Calculated properties

With r2SCAN+rVV10, we obtain for cubic V₃Sn(100) on top of orthorhombic Ca₂Ge(001) a minimum interfacial distance of 2.42 angstrom and an interface dipole potential step ΔV of 0.93 eV.
Calculations on monoclinic Cr₃Se₄ (space group C2/m) with r2SCAN+DMFT at 600 K with a fixed double counting yield a relative change in resistivity for a tenfold reduction in the assumed scattering rate of 6 %, a thermoelectric power factor S²σ of the paramagnetic phase at 600 K from DMFT of 0.1 μW/(cm K²) and a κel (DMFT, PM phase, T = 600 K) of 2.5 W/m·K.
With r2SCAN, we obtain for tetragonal Rh₅Cu₂GaB₂ (space group P4/mbm) a hyperbolic bandwidth of 0.00 eV and an absorptive part ε2 of the interband dielectric function averaged from 800 to 2500 nm of 38.
With r2SCAN+rVV10, we obtain for amorphous 73.4ZnO·26.6In₂O₃ (remark: a learned potential made the glass) a dens. of 6.28 g/cm³.
With r2SCAN, we obtain for cubic Ba₂GdPaO₆ (space group Fm3̄m) an opposite-spin valence band edge below the VBM of 0.39 eV and a width of the fully spin-polarized energy window above the CBM of 0.00 eV.
Calculations on the (100) surface of V4MnFe3 (space group P4/mmm) with r2SCAN yield a surface energy of 2.5 J/m^2.
With HSE06 + SOC, we obtain for monoclinic YBiSe₃ (space group P2₁/m) a ratio of electrical conductivity to relaxation time at 600 K without doping of 0.00019 ×10¹⁸ per Ω m s and a ratio of electrical conductivity to relaxation time at 900 K without doping of 0.0092 ×10¹⁸ per Ω m s.
Calculations on tetragonal PtCrSbO₆ (space group P4₂nm) (at T = 600 K) with r2SCAN+U yield a κL,a of 13 W/m·K, a lattice thermal conductivity κl in the b direction of 13 W/m·K and a lattice thermal conductivity along the c axis of 18 W/m·K.
Calculations on Sr2GeAsP (space group P21/m) with r2SCAN+rVV10 yield a volume of 27 Å^3/atom.
Calculations on a (101̄1)-oriented rhombohedral BaNiCo₃O₈ surface (space group R3̄m) (outermost layer 2 O, subsurface NiCo) with r2SCAN yield a workfunction of 6.8 eV.
Calculations on MnSn3 (space group Cmce) with r2SCAN yield a worst-axis resistivity scaling figure of merit ρ0 × λ of 22.3 ×10⁻¹⁶ Ω m².
Calculations on a (010)-oriented monoclinic InGa₃N₂Sb₂ surface (space group Cm) (film thickness 3.8 Å) with r2SCAN+SOC yield a surface EA of 3.2 eV.
Calculations on Zr2Se3 (space group C2/m) with r2SCAN yield a 450 nm reflectance of 25 %, a 550 nm reflectance of 21 %, a 633 nm reflectance of 29 % and a 650 nm reflectance of 31 %.
With r2SCAN with HSE06 band edges, we obtain for the aluminum self-interstitial in triclinic GaAl₃O₆ (space group P1̄) (remark: further charges may be stable) an ε(3+/1+) − Ev of 3.92 eV and an Ec − ε(3+/1+) of 1.84 eV.
Calculations on a K₀.₅Na₀.₅TaO₃/PbSnO₃ heterostructure, strained to Ba₀.₅Pb₀.₅TiO₃ (001) with a dielectric-dependent hybrid + SOC (remark: this method failed a lab check: barrier for electrons) yield an Ec(PbSnO₃) - Ec(K₀.₅Na₀.₅TaO₃) of -0.0903 eV.
Calculations on rhombohedral H₄SnNCl₃ (space group R3) (P = 1.5 GPa) with HSE06+D3 yield a frequency of the lowest Γ-point optical mode (negative values denote imaginary frequencies) of 55.56 cm-1.
With r2SCAN with HSE06 band edges, we obtain for AlN(0001) with a TiSi₂ overlayer (remark: this method failed its lab check) an Ec − EF at the interface of 2.43 eV and an EF − Ev at the interface of 3.18 eV.
With r2SCAN, we obtain for cubic TiCr₄Al (space group F4̄3m) an intraband plasma frequency of 4.08 eV, a root-mean-square Fermi velocity of 3.26 ×10⁵ m/s and a ρ·λ of 10.6 ×10⁻¹⁶ Ω m².
Calculations on orthorhombic CdZn₄O₅ (space group Cmc2₁) (temperature: 300) with Boltzmann equation in r2SCAN yield a directionally averaged lattice thermal conductivity κL at 300 K from the r2SCAN phonon BTE of 10.93 W/m·K, a κ_lat along the lowest-conductivity axis (T = 300 K, BTE, r²SCAN) of 8.60 W/m·K, a κph anisotropy ratio (max/min, 300 K, r2SCAN-BTE) of 1.65, a r2SCAN average phonon linewidth-to-frequency ratio at 300 K of 1.1 % and an off-diagonal share of κ_lat at 300 K with the r2SCAN meta-GGA of 3.41 %.
With HSE06 + SOC, we obtain for tetragonal Ag₂ZnSiTe₄ (space group I4̄) a relaxation-time-normalized electrical conductivity of the undoped crystal parallel to the a axis at 900 K of 0.00083 ×10¹⁸ per Ω m s and a ratio of c-axis electrical conductivity to relaxation time at 900 K without doping of 0.00069 ×10¹⁸ per Ω m s.
Calculations on a (110)-cut slab of La₅ScZn₄ (around 8 angstroms thick, outermost zinc swapped out for copper) with PBEsol yield a workfunction of 2.9 eV.
Calculations on tetragonal Ir₃NiSi₂ (space group P4̄m2) with PBEsol (remark: without LO-TO splitting) yield a maximum zone-center phonon frequency (no LO-TO splitting) of 415 cm-1.
Calculations on tetragonal CaCoIrP₂ (space group I4̄m2) with r2SCAN yield a net magnetic moment μ of 0.0 Bohr magnetons per atom.
Calculations on tetragonal Cu₄Au₅Al (space group P4/mmm) with r2SCAN yield a worst-axis resistivity scaling figure of merit ρ0 × λ of 11.7 ×10⁻¹⁶ Ω m².
With r2SCAN, we obtain for tetragonal MoCrIr₂ (space group I4/mmm) a net magnetic moment μ of 0.0 Bohr magnetons per atom.
Calculations on trigonal EuTc₂O₈ (space group P3̄m1) with r2SCAN+rVV10 yield a net magnetic moment μ of 0.6 Bohr magnetons per atom.
Calculations on a (110)-oriented tetragonal AgZn₂GaO₄ surface (space group I4̄2m) (outermost layer O, subsurface 2 Zn, from the bulk band edges) with r2SCAN yield a surface EA of 5.6 eV.
Calculations on antisite neodymium on the gallium sublattice in orthorhombic BaNdGaO₄ (space group P2₁2₁2₁) with r2SCAN with HSE06 band edges yield an E_ZPL (hole capture, initial charge -2) of 4.01 eV, a dFC (hole capture, initial charge state -2) of 1.26 eV, a mean phonon energy of the q → q + 1 hole-capture transition with q = -2 of 47 meV, a classical hole capture barrier (q = -2) of 1.50 eV, an Eem (radiative h⁺ capture, initial charge -2) of 2.75 eV and a PL FWHM (300 K, hole capture, initial charge -2) of 0.68 eV.
With r2SCAN+U, we obtain for pyrite-type nickel difluoride a net magnetic moment μ of 0.0 Bohr magnetons per atom.
With r2SCAN+U, we obtain for CdNiRhO4 (space group Imma) a maximum local moment m_max of 1.56 μB, a Js of 0.14 T, an absolute spin polarisation at the Fermi level of 100 % and an energy gain of the FM state over the most stable alternative spin configuration of 40 meV per magnetic atom.
Calculations on tetragonal Ag₂CuAsSe₄ (space group I4̄) with SevenNet-0 (machine-learned potential) yield a heat of formation of -0.1 eV per atom.
With vdW-DF3-opt1, we obtain for rhombohedral Y₄SeS₂ (space group R3̄m) a volume of 23 Å^3/atom.